First-principles data

We ran r2SCAN meta-GGA on SmCoGe (Pnma) and found that its cell volume (12 atoms) is 222.2 Å³.